formula  space group  method  result
ScPdAl  P-62m  DFT (r2SCAN)  nearest neighbours (Pd–Al) 2.56 Å; nearest neighbours (Sc–Pd) 2.80 Å
Ca5YSe6  C2/m  r2SCAN+rVV10  nearest neighbours (Y–Se) 2.89 Å; nearest neighbours (Ca–Se) 2.93 Å
trigonal LiLa$_2$Fe$_2$Po$_2$O$_{12}$  P3, trigonal  r2SCAN+U  nearest neighbours (Fe–O) 1.96 Å; nearest neighbours (Li–O) 2.00 Å; nearest neighbours (Po–O) 2.03 Å; nearest neighbours (La–O) 2.39 Å
Rb4Sm3BiS8  R-3m  r2SCAN+rVV10  nearest neighbours (Sm–S) 2.82 Å; nearest neighbours (Bi–S) 2.84 Å; nearest neighbours (Rb–S) 3.30 Å
Ba2Sc2Sn2O  I4/mmm  DFT (r2SCAN)  nearest neighbours (Sc–O) 2.31 Å; nearest neighbours (Ba–O) 3.05 Å; nearest neighbours (Sc–Sn) 3.08 Å
LiAuO2  I4122  DFT (r2SCAN)  nearest neighbours (Li–O) 1.98 Å; nearest neighbours (Au–O) 2.00 Å
hexagonal Y$_5$Pb$_3$  P6$_3$/mcm, hexagonal  DFT (r2SCAN)  nearest neighbours (Y–Pb) 3.10 Å
monoclinic La$_5$V$_2$O$_{12}$  C2, monoclinic  r2SCAN+U  nearest neighbours (V–O) 1.73 Å; nearest neighbours (La–O) 2.41 Å
rhombohedral La$_2$GeAt$_2$  R$\bar{3}$m, rhombohedral  r2SCAN+rVV10  nearest neighbours (La–Ge) 3.08 Å; nearest neighbours (La–At) 3.39 Å
tetragonal SrMg$_4$Cu$_2$  P4$_2$/mnm, tetragonal  DFT (r2SCAN)  nearest neighbours (Mg–Cu) 2.75 Å; nearest neighbours (Sr–Cu) 3.31 Å
Zn2Sn2AsP3  C2  DFT (r2SCAN)  nearest neighbours (Zn–P) 2.37 Å; nearest neighbours (Zn–As) 2.47 Å; nearest neighbours (Sn–P) 2.52 Å
La2Cu3AuAl4  P-4m2  DFT (r2SCAN)  nearest neighbours (Cu–Al) 2.49 Å; nearest neighbours (Au–Al) 2.56 Å; nearest neighbours (La–Al) 3.29 Å
orthorhombic Ta$_2$O$_5$  Cmcm, orthorhombic  DFT (r2SCAN)  nearest neighbours (Ta–O) 1.83 Å
monoclinic V$_3$FePt$_6$  P2$_1$/m, monoclinic  DFT (r2SCAN)  nearest neighbours (Fe–Pt) 2.64 Å; nearest neighbours (V–Pt) 2.65 Å; nearest neighbours (Pt–Pt) 2.70 Å
SrYPt4Si4  P4mm  DFT (r2SCAN)  nearest neighbours (Pt–Si) 2.38 Å; nearest neighbours (Y–Si) 3.17 Å; nearest neighbours (Sr–Si) 3.25 Å
Fe13Ga3  Amm2  DFT (r2SCAN)  nearest neighbours (Fe–Fe) 2.46 Å; nearest neighbours (Fe–Ga) 2.48 Å
garnet-type Ca$_3$Zn$_3$Te$_2$O$_{12}$  -  DFT (r2SCAN)  nearest neighbours (Te–O) 1.93 Å; nearest neighbours (Zn–O) 1.93 Å; nearest neighbours (Ca–O) 2.42 Å
NaBaGaSe3  Pnma  r2SCAN+rVV10  nearest neighbours (Ga–Se) 2.35 Å; nearest neighbours (Na–Se) 2.83 Å; nearest neighbours (Ba–Se) 3.29 Å
orthorhombic YHfNi$_2$Al$_4$  Amm2, orthorhombic  DFT (r2SCAN)  nearest neighbours (Ni–Al) 2.42 Å; nearest neighbours (Hf–Ni) 2.64 Å; nearest neighbours (Y–Ni) 2.71 Å
cubic Sc$_4$Ru$_7$Si$_6$  Im$\bar{3}$m, cubic  DFT (r2SCAN)  nearest neighbours (Ru–Si) 2.49 Å; nearest neighbours (Sc–Ru) 2.82 Å
cubic Li$_6$VAt$_8$  Fm$\bar{3}$m, cubic  r2SCAN+rVV10  nearest neighbours (V–At) 2.98 Å; nearest neighbours (Li–At) 3.06 Å
hexagonal PuIrSn  P$\bar{6}$2m, hexagonal  DFT (r2SCAN)  nearest neighbours (Ir–Sn) 2.77 Å; nearest neighbours (Pu–Ir) 3.02 Å
ScPd3Sn2  Cmmm  DFT (r2SCAN)  nearest neighbours (Sc–Pd) 2.77 Å; nearest neighbours (Pd–Sn) 2.83 Å
cubic Y$_4$AgGa$_{12}$  Im$\bar{3}$m, cubic  DFT (r2SCAN)  nearest neighbours (Ag–Ga) 2.65 Å; nearest neighbours (Ga–Ga) 2.73 Å; nearest neighbours (Y–Ga) 3.06 Å